Calculated properties

[r²SCAN] NiGeTe [Pmn2_1]: energy above the convex hull = 61 meV atom⁻¹, cohesive energy = 3.75 eV per atom, DOS at the Fermi level = 0.39 per eV per atom, bare electronic specific heat coefficient γ = 2.79 mJ/(mol K²), mass per unit volume = 7.50 g/cc, spin-orbit-corrected formation energy per atom = -0.143 eV per atom
[r²SCAN] Ba2IrPdGe [P4/nmm]: energy above the convex hull = 49 meV atom⁻¹, cohesive energy = 4.43 eV per atom, DOS at the Fermi level = 0.31 per eV per atom, bare electronic specific heat coefficient γ = 3.65 mJ/(mol K²), mass per unit volume = 7.35 g/cc, spin-orbit-corrected formation energy per atom = -0.577 eV per atom
[r²SCAN] Sc4Ti2Sn3C3 [C2/c]: energy above the convex hull = 29 meV atom⁻¹, cohesive energy = 5.64 eV per atom, DOS at the Fermi level = 0.33 per eV per atom, bare electronic specific heat coefficient γ = 9.2 mJ/(mol K²), mass per unit volume = 5.45 g/cc, spin-orbit-corrected formation energy per atom = -0.797 eV per atom
[r²SCAN] Sr2Pd4SnSb3 [P-4m2]: energy above the convex hull = 0.0 meV atom⁻¹, cohesive energy = 3.91 eV per atom, DOS at the Fermi level = 0.47 per eV per atom, bare electronic specific heat coefficient γ = 11.2 mJ/(mol K²), mass per unit volume = 7.73 g/cc, spin-orbit-corrected formation energy per atom = -0.816 eV per atom
[r²SCAN] Sc4Cu3Ag [Pmmm]: energy above the convex hull = 14 meV atom⁻¹, cohesive energy = 4.09 eV per atom, DOS at the Fermi level = 0.64 per eV per atom, bare electronic specific heat coefficient γ = 12.16 mJ/(mol K²), mass per unit volume = 5.60 g/cc
[r²SCAN] Sc5AuSb2 [Pbam]: energy above the convex hull = 71 meV atom⁻¹, cohesive energy = 4.41 eV per atom, DOS at the Fermi level = 0.73 per eV per atom, bare electronic specific heat coefficient γ = 13.68 mJ/(mol K²), mass per unit volume = 6.03 g/cc, spin-orbit-corrected formation energy per atom = -0.844 eV per atom
[r²SCAN] Sc3Fe4Si4 [Immm]: energy above the convex hull = 21 meV atom⁻¹, cohesive energy = 5.06 eV per atom, DOS at the Fermi level = 0.62 per eV per atom, bare electronic specific heat coefficient γ = 16.1 mJ/(mol K²), mass per unit volume = 4.77 g/cc
[r²SCAN] HoCo12B6 [R-3m]: energy above the convex hull = 26 meV atom⁻¹, DOS at the Fermi level = 0.59 per eV per atom, bare electronic specific heat coefficient γ = 26.2 mJ/(mol K²), mass per unit volume = 8.43 g/cc, μ_net without 4f moments = 9.56 μB per formula unit
[r²SCAN] Np3ZrP4 [Cmmm]: energy above the convex hull = 0.0 meV atom⁻¹, cohesive energy = 5.59 eV per atom, DOS at the Fermi level = 0.51 per eV per atom, bare electronic specific heat coefficient γ = 9.68 mJ/(mol K²), mass per unit volume = 8.63 g/cc, spin-orbit-corrected formation energy per atom = -1.523 eV per atom
[r²SCAN+rVV10] AuSn3Se2 [I4/mmm]: energy above the convex hull = 44 meV atom⁻¹, cohesive energy = 3.59 eV per atom, DOS at the Fermi level = 0.27 per eV per atom, bare electronic specific heat coefficient γ = 3.90 mJ/(mol K²), mass per unit volume = 7.97 g/cc, spin-orbit-corrected formation energy per atom = -0.313 eV per atom
[r²SCAN] RuPt4 [R-3m]: energy above the convex hull = 20 meV atom⁻¹, cohesive energy = 5.80 eV per atom, DOS at the Fermi level = 1.38 per eV per atom, bare electronic specific heat coefficient γ = 16.25 mJ/(mol K²), mass per unit volume = 19.6 g/cc, spin-orbit-corrected formation energy per atom = 0.009 eV per atom
[r²SCAN] Nb3Rh2In3 [P-62m]: energy above the convex hull = 76 meV atom⁻¹, cohesive energy = 4.95 eV per atom, DOS at the Fermi level = 0.42 per eV per atom, bare electronic specific heat coefficient γ = 8.00 mJ/(mol K²), mass per unit volume = 9.45 g/cc
[r²SCAN] Ni15CuSn4 [P4/mmm]: energy above the convex hull = 30 meV atom⁻¹, cohesive energy = 4.41 eV per atom, DOS at the Fermi level = 0.73 per eV per atom, bare electronic specific heat coefficient γ = 34.6 mJ/(mol K²), mass per unit volume = 9.66 g/cc, spin-orbit-corrected formation energy per atom = -0.077 eV per atom
[r²SCAN] PdAsSe [Pca21]: energy above the convex hull = 0.0 meV atom⁻¹, cohesive energy = 3.55 eV per atom, DOS at the Fermi level = 0.55 per eV per atom, bare electronic specific heat coefficient γ = 3.87 mJ/(mol K²), mass per unit volume = 7.46 g/cc [experiment: PdAsSe (kalungaite, Pa-3): density = 7.59 g/cm³ (calculated from X-ray cell, natural mineral)]
[r²SCAN+rVV10] MnFeSe4 [C2/m]: energy above the convex hull = 58 meV atom⁻¹, cohesive energy = 3.65 eV per atom, DOS at the Fermi level = 0.30 per eV per atom, bare electronic specific heat coefficient γ = 4.26 mJ/(mol K²), mass per unit volume = 5.86 g/cc
[r²SCAN+U] KCu4F8 [C2/m]: energy above the convex hull = 104 meV atom⁻¹, DOS at the Fermi level = 0.99 per eV per atom, bare electronic specific heat coefficient γ = 30.4 mJ/(mol K²), mass per unit volume = 3.47 g/cc
[r²SCAN] CaY3Se4 [I4/mmm]: energy above the convex hull = 14 meV atom⁻¹, cohesive energy = 5.14 eV per atom, DOS at the Fermi level = 0.38 per eV per atom, bare electronic specific heat coefficient γ = 7.20 mJ/(mol K²), mass per unit volume = 5.34 g/cc
[r²SCAN] Rb3Au7 [Cmmm]: energy above the convex hull = 0.0 meV atom⁻¹, cohesive energy = 2.93 eV per atom, DOS at the Fermi level = 0.21 per eV per atom, bare electronic specific heat coefficient γ = 5.0 mJ/(mol K²), mass per unit volume = 9.86 g/cc, spin-orbit-corrected formation energy per atom = -0.303 eV per atom
[r²SCAN] Cs6Ag2O [P63mc]: energy above the convex hull = 79 meV atom⁻¹, cohesive energy = 1.73 eV per atom, DOS at the Fermi level = 0.49 per eV per atom, bare electronic specific heat coefficient γ = 10.44 mJ/(mol K²), mass per unit volume = 3.81 g/cc
[r²SCAN] Zr2Ni6Ge [P-3m1]: energy above the convex hull = 76 meV atom⁻¹, cohesive energy = 5.23 eV per atom, DOS at the Fermi level = 0.67 per eV per atom, bare electronic specific heat coefficient γ = 14.13 mJ/(mol K²), mass per unit volume = 8.45 g/cc
[r²SCAN] Ti4V2Ga3C3 [C2/c]: energy above the convex hull = 0.0 meV atom⁻¹, cohesive energy = 5.73 eV per atom, DOS at the Fermi level = 0.44 per eV per atom, bare electronic specific heat coefficient γ = 12.6 mJ/(mol K²), mass per unit volume = 5.78 g/cc
[r²SCAN] ordered Zr0.5Ti2.5Nb [Fmm2]: energy above the convex hull = 88 meV atom⁻¹, cohesive energy = 5.16 eV per atom, DOS at the Fermi level = 0.96 per eV per atom, bare electronic specific heat coefficient γ = 9.08 mJ/(mol K²), mass per unit volume = 5.85 g/cc
[r²SCAN] Rb2YbP2O7 [C2/c]: energy above the convex hull = 32 meV atom⁻¹, cohesive energy = 5.20 eV per atom, DOS at the Fermi level = 0.13 per eV per atom, bare electronic specific heat coefficient γ = 3.7 mJ/(mol K²), mass per unit volume = 4.66 g/cc, spin-orbit-corrected formation energy per atom = -2.677 eV per atom
[r²SCAN] Nb6Mo3Rh [P2_1/m]: energy above the convex hull = 21 meV atom⁻¹, cohesive energy = 6.28 eV per atom, DOS at the Fermi level = 0.63 per eV per atom, bare electronic specific heat coefficient γ = 14.9 mJ/(mol K²), mass per unit volume = 9.39 g/cc